Computed values

LaGa2Al2 (space group I4/mmm) by r²SCAN => e-ph resistivity at 300 K (I ∥ ab) 24.55 μΩ·cm, c-axis resistivity due to electron-phonon scattering at 300 K 15.90 μΩ·cm, electron-phonon coupling strength λ 0.501, electron MFP at 300 K 6.711 nm
CaCu5-type LaCu5 (space group P6/mmm) by r²SCAN => resistivity ρ_a at T = 300 K 33 μΩ·cm, resistivity parallel to c at 300 K 14 μΩ·cm
NaPb2NpO6 (space group P21/c) by r²SCAN + spin-orbit coupling => spin splitting ΔE_VB 0.00 meV, k-linear spin-splitting coefficient of the valence band 0.00 eV Å, conduction-electron spin splitting 0.00 meV, spin-splitting parameter α of the conduction band 0.00 eV Å
MnSO4 (space group Cmcm), (011) surface, ending in 2 O over 2 O and S by r²SCAN+U => surface formation energy 0.5 J/m2
V2Te2O7F2(010) surface (space group P-1), outermost layer O, subsurface F by r²SCAN+U+rVV10 => cleavage energy E_cl 41.6 meV/Å², filled surface-state level above E_v 0.24 eV, isotropic surface stress f (tensile positive) -0.1 N/m
Ti6GeTe2 (space group P-62m) by r²SCAN => unscreened Drude plasma energy 1.58 eV, unscreened plasma energy (minimum over polarisation directions) 1.36 eV, energy of the lowest-lying plasmon 18.42 eV, −Re(ε)/Im(ε) at a wavelength of 633 nm 0.13, α_s (opaque sample) 43 %, visible light transmittance of a 10 nm film 24 %
CaY2Te4 (space group P2/m), at a temperature of 600 K by r²SCAN+rVV10 => ω at 50% κ_ph accumulation (100 nm grains) 53 cm-1, ω at 90% κ_ph accumulation (100 nm grains) 120 cm-1
CoS2(100)/Sb2S3(100) contact by r²SCAN+rVV10 with HSE06 band edges (remark: this method failed a lab check: a barrier's change between two metals on one substrate) => φ_Bn 0.49 eV, φ_Bp 1.29 eV
Zn(0001)/SnO2(110) by r²SCAN+rVV10 (remark: this method failed a lab check: work of separation) => work per unit area to separate the interface into two free surfaces 1.12 J/m2
CaAs2 (space group P21/m), free holes by r²SCAN + spin-orbit coupling (remark: The undoped crystal's own electrons and holes change the coefficient by 10 μV/K or more up to 10¹⁹ per cm³ at 300 K, up to 10¹⁹ at 600 K and up to 10²⁰ at 900 K, and the second set's often at heavier doping and lower temperature too. Those values, of which some even have their sign reversed, hang on the overlap, and on giving electrons and holes the same relaxation time. r2SCAN can close a real gap) => peak τ-scaled power factor σS²/τ at 600 K 21 ×10¹⁰ W/(m K² s), peak τ-scaled power factor σS²/τ at 900 K 34 ×10¹⁰ W/(m K² s)
BaCaCdAs2 (space group Cmc21) by r²SCAN+rVV10 => elastic stiffness constant C44 24.5 GPa, elastic stiffness constant C55 30.8 GPa, elastic stiffness constant C66 43.7 GPa
Mn6FeSnN2 (space group P4/mmm) by r²SCAN => d ln M/d ln V 0.62, bulk modulus 126 GPa
La5YS6 (space group C2/m) by r²SCAN => unscreened Drude plasma energy 5.27 eV, unscreened plasma energy (minimum over polarisation directions) 5.22 eV, energy of the lowest-lying plasmon 11.98 eV, −Re(ε)/Im(ε) at a wavelength of 633 nm 1.6, α_s (opaque sample) 35 %, visible light transmittance of a 10 nm film 75 %
Au2In2SnBi (space group R3m), neutral In-on-Au antisite defect (InAu) (next to 1 Bi, 6 In and 1 Sn), 24-atom host supercell, chemical potentials taken from the elemental phases by HSE (remark: doubtful: it includes the strain energy of another functional's geometry) => defect formation enthalpy ΔH_f 1.2 eV
SnHPO4 (space group P21/c), O vacancy, site 4e at 0.49 0.08 0.77 by HSE (remark: further charges may be stable) => transition level (2+/0) above E_v 1.41 eV, transition level (2+/0) below E_c 3.04 eV
CuAlS2(101) grown on ZnGeP2(101), fit 2 by HSE (remark: this method missed its lab check) => band offset VBM(film) − VBM(substrate) -0.63 eV
CuAl (space group Pnma) by r²SCAN => elastic stiffness constant C11 135 GPa, elastic stiffness constant C12 94.2 GPa, elastic stiffness constant C13 96.0 GPa, elastic stiffness constant C22 261 GPa, elastic stiffness constant C23 77.2 GPa, elastic stiffness constant C33 220 GPa
VRhIrZn (space group Pmm2) by r²SCAN + spin-orbit coupling => m_orb(V) for M ∥ c 0.032 Bohr magnetons
cubic CdS(110)/ThOS(001) by r²SCAN+rVV10 => work per unit area to separate the interface into two free surfaces 0.70 J/m2, smallest cross-interface atomic separation 2.59 Å, dipole-induced potential shift at the interface -0.04 eV
MnAl3C3 (space group R3m) by r²SCAN => mass density 3.56 g cm⁻³, E_hull (compound itself excluded from the hull) 203 meV atom⁻¹, E_coh 5.26 eV per atom, N(E_F) 0.10 per eV per atom
C8H10N2 (space group P21/c), under 2 GPa by r²SCAN+D3(BJ) => lattice parameter a 6.257 Å, cell length b 6.468 Å, c 8.408 Å, mass density 1.446 g cm⁻³, nearest-neighbor distance averaged over all atoms 1.103 Å, minimum first-shell distance around C 1.089 Å
Ca3AuSn3Ge2 (space group P-62m) by r²SCAN => worst-axis ρ_0λ 21.3 ×10⁻¹⁶ Ω m²
Au4Cu4Ge (space group I4/mmm), (001) surface, 3.8 Å film by PET-MAD-S 1.6 (machine-learned potential) => surface formation energy 1.2 J/m2
In0.125Al0.875P0.8125Sb0.1875/Ge on GaAs(110) by HSE06 + spin-orbit coupling (remark: this method failed a lab check: barrier for electrons) => band offset CBM(second layer) − CBM(first layer) 0.066 eV